| Crystal | Symmetry | Theory | Result |
|---|---|---|---|
| Hf₄ZrO₁₀ | C2/m | DFT-PBEsol | volume of the unit cell 318.1 Å³; number of atoms in the cell 30 |
| Sc4AsS4 | C2/m | DFT-PBEsol | unit cell volume (Z = 2) 353.6 Å³ |
| IrAlCu2 | P4mm | vdW-DF3-opt1 | cell volume 50.44 Å³; number of atoms in the cell 4; volume per atom 12.61 Å³ |
| CsCeBeS4 | P21/m | r²SCAN+rVV10 | unit cell volume 344.4 Å³; number of formula units Z 2 |
| ScPtAlSi | Cmc21 | DFT (r2SCAN) | cell volume (Z = 4) 260.2 Å³; volume per atom 16.26 Å³ |
| SrBiSbO₆ | P312 | PET-OMat-S (machine-learned potential) | volume of the conventional unit cell (Z = 1) 143.2 Å³ |
| SmB3O6 | C2/c | hybrid DFT (HSE06) | unit cell volume 398.0 Å³; number of formula units Z 4 |
| Pa₄Ge₃ | I4̄3d | DFT-PBEsol | volume of the conventional unit cell 626.9 Å³; number of atoms in the cell 28 |
| Be₃Mn | Pm3̄m | DFT (r2SCAN) | volume of the conventional unit cell 34.53 Å³; number of atoms in the cell 4 |
| rutile titanium dioxide | - | CHGNet 0.3.0 (machine-learned potential) | volume of the conventional unit cell 64.16 Å³; number of formula units Z 2 |
| Cr3Si-type Ta₃Si | - | PET-OMat-S (machine-learned potential) | conventional cell volume (8 atoms) 135.0 Å³ |
| NbWSi₄ | C2/m | DFT-PBEsol | volume of the conventional unit cell (12 atoms) 166.7 Å³; volume per atom 13.89 Å³ |